Simulation summary

ordered CdSe₀.₂S₀.₈ (Cmc2₁), carriers: holes / HSE06 / HSE06 hole effective mass along the lightest direction: 1.04 m₀ / HSE06 hole effective mass along the heaviest direction: 1.47 m₀ / HSE06 density-of-states hole mass mdh: 1.33 m₀ / assured hole density-of-states effective mass (HSE06): 1.33 m₀ / hole Fermi surface complexity factor (HSE06): 1.2 / assured hole complexity factor calculated with the HSE06 hybrid functional: 1.2